DFT results

Q: What does PBE+U give for Sr2BiVO6 in I4mm?
A: The unit-cell volume is 323.4 Å³ and the number of atoms in the cell is 20.

Task: estimate the PBEsol result for Ga4N3As in Cm.
Answer: unit-cell volume (Z = 2) 221.3 Å³

Q: What does HSE06 give for Ti2Se3 in R-3c?
A: The unit-cell volume (hexagonal axes) is 626.3 Å³ and the number of formula units Z is 6.

Q: What does r2SCAN give for MgCu2GeTe4 in I-42m?
A: The unit-cell volume is 455.2 Å³, the number of formula units Z is 2 and the volume per atom is 28.45 Å³.

Task: estimate the LDA result for InTlF6 in R-3.
Answer: unit-cell volume (hexagonal axes) 322.0 Å³ and number of atoms in the cell 24

Task: estimate the MS-PBEl result for NbS in Fm-3m.
Answer: unit-cell volume 127.4 Å³, number of atoms in the cell 8 and volume per atom 15.92 Å³

Task: estimate the r2SCAN result for Ca3Mg3Al10Te20 in R3.
Answer: unit-cell volume (hexagonal axes) 3529 Å³, number of atoms in the cell 108 and volume per atom 32.68 Å³

Task: estimate the PBEsol result for Sr2MgAsPO8 in R3m.
Answer: unit-cell volume (hexagonal axes, Z = 3) 489.8 Å³ and volume per atom 12.56 Å³

Q: What does r²SCAN+rVV10 give for BaAl2Si2 in I4/mmm?
A: The unit-cell volume is 226.7 Å³ and the number of atoms in the cell is 10.

Q: What does WC give for In2CS in I-42d?
A: The unit-cell volume (Z = 4) is 326.8 Å³.

Task: estimate the PET-OMat-S (machine-learned potential) result for Mg2Pt9Ir in P4/mmm.
Answer: unit-cell volume (12 atoms) 185.4 Å³

Task: estimate the PBEsol result for CuMg2AlSe4 in I-42m.
Answer: unit-cell volume (Z = 2) 377.8 Å³

Task: estimate the r²SCAN+rVV10 result for AcTe2 in P4/nmm.
Answer: unit-cell volume 206.3 Å³, number of formula units Z 2 and volume per atom 34.38 Å³

Q: What does PET-MAD-S 1.6 (machine-learned potential) give for PdCd in Pm-3m?
A: The unit-cell volume is 33.59 Å³, the number of formula units Z is 1 and the volume per atom is 16.80 Å³.

Q: What does PBEsol give for fcc Cu?
A: The unit-cell volume (4 atoms) is 45.07 Å³.

Task: estimate the r2SCAN result for Mo2Ni6P3 in Pmmn.
Answer: unit-cell volume (Z = 2) 253.0 Å³

Task: estimate the rev-vdW-DF2 result for PbAs2S4 in R-3m.
Answer: unit-cell volume (hexagonal axes) 459.4 Å³, number of atoms in the cell 21 and volume per atom 21.88 Å³

Q: What does PET-OMat-S (machine-learned potential) give for Fe in Fm-3m?
A: The unit-cell volume (4 atoms) is 41.31 Å³.

Q: What does MACE-MPA-0 (machine-learned potential) give for LuMn2Si2 in I4/mmm?
A: The unit-cell volume (Z = 2) is 152.0 Å³.

Task: estimate the r2SCAN result for Zr2Ir6B in Fm-3m.
Answer: unit-cell volume 526.0 Å³ and number of formula units Z 4

Task: estimate the PET-MAD-S 1.6 (machine-learned potential) result for Ag3Al5 in Pmmm.
Answer: unit-cell volume 129.7 Å³ and number of formula units Z 1

Q: What does r2SCAN give for Ca2RuO5 in P21/c?
A: The unit-cell volume is 386.6 Å³ and the number of atoms in the cell is 32.

Q: What does r2SCAN give for Mg2HfZr3In6 in I4mm?
A: The unit-cell volume is 528.1 Å³, the number of atoms in the cell is 24 and the volume per atom is 22.00 Å³.

Task: estimate the PBE result for HfZr2TiN4 in I-4m2.
Answer: unit-cell volume 184.8 Å³ and number of formula units Z 2